Calculated properties

## MgCo5MnO12 (P1)
r2SCAN+U+rVV10 results
repeat distance per layer in the bulk: 9.23 Å
distance of closest approach between atoms of different layers: 2.94 Å

## C16H18Cu3N2O18P4 (P-1)
r2SCAN+rVV10 results
repeat distance per layer in the bulk: 7.01 Å
distance of closest approach between atoms of different layers: 1.54 Å